Calculated properties

Calculations on Cu3 Mo2 Ni1 Ti6 [I4mm, no. 107] with HSE06 yield a unit cell volume of 354.2 Å³ and a number of formula units Z of 2.

With HSE12s, we obtain for Ga1 In1 O2 [R-3m, no. 166] a unit cell volume (hexagonal axes) of 149.0 Å³ and a number of formula units Z of 3.

With MS-B86bl, we obtain for In1 O1 Y3 [Pm-3m, no. 221] a unit cell volume of 109.8 Å³ and a number of formula units Z of 1.

Calculations on Ba2 Pt1 Se1 [P4/mmm, no. 123] with r²SCAN+rVV10 yield a unit cell volume of 136.4 Å³ and a number of atoms in the cell of 4.

With PET-OMat-S (machine-learned potential), we obtain for PdAuGe2 [Pmn21] a unit cell volume (Z = 2) of 144.2 Å³.

Calculations on Au3 C4 Zr6 [P63/mmc, no. 194] with r²SCAN yield a unit cell volume of 416.3 Å³ and a number of atoms in the cell of 26.

Calculations on BaIn4Bi2 [P42/mnm] with PET-MAD-S 1.6 (machine-learned potential) yield a unit cell volume (14 atoms) of 449.1 Å³.

With HSE06, we obtain for Cu1 Ir4 Ta3 [Pmmm, no. 47] a unit cell volume of 120.8 Å³ and a number of atoms in the cell of 8.

Calculations on MgZnI4 [P2/m] with r²SCAN+D3(BJ) yield a unit cell volume of 198.8 Å³ and a number of atoms in the cell of 6.

Calculations on Ge1 O8 Si3 [C2, no. 5] with PBEsol yield a unit cell volume of 351.5 Å³ and a number of formula units Z of 2.

With r²SCAN+rVV10, we obtain for Hg2SO4 [P2/c] a unit cell volume (Z = 2) of 229.3 Å³ and a volume per atom of 16.38 Å³.

Calculations on BaMgAg2Al [I-4m2] with PBEsol yield a unit cell volume (Z = 2) of 241.3 Å³.

Calculations on BaCdOSe [P63mc] with PBEsol yield a unit cell volume of 197.4 Å³ and a number of atoms in the cell of 8.

Calculations on Bi1 Sc1 Te3 [P-1, no. 2] with PBEsol yield a unit cell volume of 645.9 Å³ and a number of formula units Z of 4.

With MACE-MPA-0 (machine-learned potential), we obtain for Bi1 Na3 Se4 [I-42m, no. 121] a unit cell volume of 543.8 Å³, a number of atoms in the cell of 16 and a volume per atom of 33.99 Å³.

Calculations on Al1 B1 O4 Zn1 [Pnma, no. 62] with r²SCAN yield a unit cell volume (Z = 4) of 245.6 Å³.

With r²SCAN, we obtain for O6 Sn1 Sr2 Zr1 [Fm-3m, no. 225] a unit cell volume (Z = 4) of 552.1 Å³.

Calculations on Au2Al [Pnma] with r²SCAN yield a unit cell volume (Z = 4) of 199.6 Å³ and a volume per atom of 16.63 Å³.

With r²SCAN, we obtain for L12 LuGa3 a unit cell volume (4 atoms) of 72.52 Å³.

With r²SCAN+rVV10, we obtain for Li2PbS3 [Cmc21] a unit cell volume of 545.5 Å³, a number of formula units Z of 4 and a volume per atom of 22.73 Å³.

Calculations on As4 Sc5 Se1 [I4/m, no. 87] with PBEsol yield a unit cell volume of 395.3 Å³, a number of formula units Z of 2 and a volume per atom of 19.76 Å³.

With r²SCAN+rVV10, we obtain for Br1 Fe1 Lu1 [P-3m1, no. 164] a unit cell volume (6 atoms) of 134.3 Å³.

Calculations on C1 N1 Ta1 Zr1 [R-3m, no. 166] with SevenNet-0 (machine-learned potential) yield a unit cell volume (hexagonal axes) of 284.7 Å³ and a number of formula units Z of 6.

Calculations on As6 In7 P1 [R3m, no. 160] with HISS+SOC yield a unit cell volume (hexagonal axes) of 1153 Å³ and a number of atoms in the cell of 42.

Calculations on CoAuSi2 [Pmn21] with SevenNet-0 (machine-learned potential) (remark: doubtful: it relaxed to a cell whose proportions differ from the given one's by over 8%) yield a unit cell volume (Z = 2) of 114.0 Å³.

Calculations on O5 Ta2 [Pmmn, no. 59] with PBEsol yield a unit cell volume of 192.9 Å³ and a number of formula units Z of 2.

Calculations on Cu2 Mg1 S1 Se3 Si1 [Pmn21, no. 31] with r²SCAN yield a unit cell volume (Z = 2) of 336.8 Å³.

Calculations on Mg5 Nd1 Ni1 [Cmcm, no. 63] with PBEsol yield a unit cell volume (28 atoms) of 600.9 Å³.

With r²SCAN, we obtain for Ru2RhAl3 [Cmmm] a unit cell volume (Z = 2) of 158.7 Å³.

With non-SCC DFTB (tight binding), we obtain for alpha-quartz SiO2 [P3221, no. 154] a unit cell volume of 110.7 Å³ and a number of atoms in the cell of 9.

With r²SCAN, we obtain for Mo1 N3 Y1 [P21/m, no. 11] a unit cell volume (Z = 2) of 153.5 Å³.

Calculations on Ag2 As1 F5 O1 [Imm2, no. 44] with r²SCAN yield a unit cell volume of 306.2 Å³ and a number of atoms in the cell of 18.